- Au8SeF6 [R-3]: r2SCAN unit cell volume (hexagonal axes, Z = 3) 722.3 Å³
- Zn2MoO4(TeO3) [P21]: rVV10 unit cell volume 321.2 Å³, number of atoms in the cell 22